DFT results

Calculations on As4 B3 In1 (space group P4̄3m) with DFT-PBEsol yield a cell volume (Z = 1) of 135.6 Å³ and a volume per atom of 16.95 Å³.